yuanjiangite (SnAu) was studied in SevenNet-l3i5 (machine-learned potential), where its unit cell volume equals 95.52 Å³ and its number of atoms in the cell equals 4.
Within MACE-MPA-0 (machine-learned potential), cubic perovskite ZrSrO3 is found to have a unit cell volume of 73.90 Å³ and a number of atoms in the cell of 5.
orthorhombic Al2TiLa3O9 (Cmmm, #65) was studied in r²SCAN, where its unit cell volume (Z = 2) equals 340.0 Å³ and its volume per atom equals 11.33 Å³.
Na2LiAlI4 (I4/mmm) was studied in WC, where its unit cell volume equals 505.1 Å³, its number of atoms in the cell equals 16 and its volume per atom equals 31.57 Å³.
Within r²SCAN, Tc2Be (I4/mmm) is found to have a unit cell volume (Z = 2) of 73.92 Å³.
Within r2SCAN+rVV10, tetragonal ZnSr3 (P4/mmm, #123) is found to have a unit cell volume of 164.9 Å³, a number of formula units Z of 1 and a volume per atom of 41.22 Å³.
Within r2SCAN+rVV10, cubic SnBr4 (P-43m, #215) is found to have a unit cell volume (Z = 1) of 177.3 Å³ and a volume per atom of 35.45 Å³.
Within r²SCAN, monoclinic Cd2GeO4 (C2/m, #12) is found to have a unit cell volume of 163.3 Å³ and a number of formula units Z of 2.
Within MACE-MPA-0 (machine-learned potential), orthorhombic SnTiSe4 (Imma, #74) is found to have a unit cell volume of 624.7 Å³ and a number of atoms in the cell of 24.
orthorhombic GaBaNaSe3 (Pnma, #62) was studied in r2SCAN+rVV10, where its unit cell volume equals 1340 Å³ and its number of atoms in the cell equals 48.
Within SCAN+rVV10, rhombohedral GaRbCs2F6 (R-3, #148) (remark: doubtful) is found to have a unit cell volume (hexagonal axes) of 561.8 Å³, a number of formula units Z of 3 and a volume per atom of 18.73 Å³.
Within GGA-PBEsol, orthorhombic CoFe3B2 (Fmm2, #42) is found to have a unit cell volume (Z = 4) of 205.3 Å³.
Within GGA-PBEsol, tetragonal GaZr2 (I4/mcm, #140) is found to have a unit cell volume of 236.5 Å³, a number of formula units Z of 4 and a volume per atom of 19.71 Å³.
Within GGA-PBEsol, orthorhombic CuGe2P3 (Imm2, #44) is found to have a unit cell volume of 227.9 Å³ and a number of formula units Z of 2.
PmTaBr8 (P-1) was studied in r2SCAN+rVV10, where its unit cell volume equals 667.2 Å³ and its number of formula units Z equals 2.
Within r²SCAN, Gd3TaO7 (Cmcm) is found to have a unit cell volume (44 atoms) of 595.3 Å³.
Sr2ZnCd3Al2Si2 (C2) was studied in r²SCAN, where its unit cell volume equals 446.5 Å³ and its number of formula units Z equals 2.
Within LDA, trigonal Cd3Se2Te (P-3m1, #164) is found to have a unit cell volume of 137.4 Å³, a number of formula units Z of 1 and a volume per atom of 22.91 Å³.
trigonal In2B6N5P3 (P3m1, #156) was studied in MACE-MPA-0 (machine-learned potential), where its unit cell volume equals 164.7 Å³ and its number of atoms in the cell equals 16.
orthorhombic AlGa2InAs4 (Amm2, #38) was studied in r²SCAN, where its unit cell volume equals 386.7 Å³, its number of formula units Z equals 2 and its volume per atom equals 24.17 Å³.
trigonal W7Bi8Se6S20 (P3, #143) was studied in r2SCAN+rVV10, where its unit cell volume (41 atoms) equals 984.0 Å³.
Within PBE+D3(BJ), AuScCl4 (C2/m) is found to have a unit cell volume of 312.6 Å³ and a number of formula units Z of 2.
Within r2SCAN+rVV10, orthorhombic HgAuCsTe2 (Cmme, #67) is found to have a unit cell volume of 721.7 Å³ and a number of atoms in the cell of 20.
orthorhombic Ca2BaAs2 (Cmc2_1, #36) was studied in GGA-PBE, where its unit cell volume equals 632.5 Å³ and its number of atoms in the cell equals 20.
antifluorite Rb2O was studied in GGA-PBE, where its unit cell volume equals 324.2 Å³, its number of atoms in the cell equals 12 and its volume per atom equals 27.02 Å³.
CoCuSn (P63/mmc) was studied in GGA-PBEsol, where its unit cell volume (6 atoms) equals 83.08 Å³.
Within r²SCAN, rhombohedral Li2CuC3N3 (R3m, #160) is found to have a unit cell volume (hexagonal axes, 27 atoms) of 351.0 Å³.
Within GGA-PBEsol, tetragonal Pd8Zr (I4/mmm, #139) is found to have a unit cell volume of 270.6 Å³ and a number of formula units Z of 2.
TiB (Pnma) was studied in LDA, where its unit cell volume (8 atoms) equals 81.24 Å³ and its volume per atom equals 10.16 Å³.
trigonal SbB3P2As2 (P3m1, #156) was studied in GFN1-xTB (tight binding), where its unit cell volume equals 116.0 Å³ and its number of atoms in the cell equals 8.
Within GGA-PBE, triclinic Sn3Si2GeS12 (P1, #1) is found to have a unit cell volume (18 atoms) of 470.9 Å³.
triclinic MnSr2OS3 (P1, #1) was studied in r²SCAN, where its unit cell volume equals 1284 Å³ and its number of atoms in the cell equals 56.